We ran rVV10 on the (10$\bar{1}$1) facet of 4H-Ag in P6$_3$/mmc (film thickness 11.4 Å) and found that its vacuum work function is 4.67 eV. In the lab, Ag (Fm-3m) shows a work function of 4.74 eV. When the (100) surface of YNi4In in F-43m (ending in 2 Ni over In) is calculated with r2SCAN, the vacuum work function is 4.37 eV. When the (110) surface of Pt2AgB in P21/m (12.5 Å film) is calculated with r2SCAN, the vacuum work function is 4.97 eV. We ran r2SCAN on the (11$\bar{2}$) facet of N$_4$YZr$_5$ in C2/m and found that its vacuum work function is 3.01 eV. We ran r2SCAN+SOC on the (10$\bar{1}$1) facet of TaTi$_2$ in P6/mmm (film thickness 4.5 Å) (remark: doubtful: a label or description may not fit the structure that was computed) and found that its vacuum work function is 4.43 eV. When the (112) facet of CoGa$_5$Sc in P4/mmm (NSP calculation) is calculated with r2SCAN, the vacuum work function is 4.53 eV. When the (112) facet of CuSi$_2$Ti in P4/nmm (outermost layer Si, subsurface Ti) is calculated with r2SCAN, the vacuum work function is 4.55 eV. We ran r2SCAN on the (0001) surface of Zr6NiAl2 in P-62m (ending in Zr3Al2 over Zr3Ni) and found that its vacuum work function is 3.32 eV.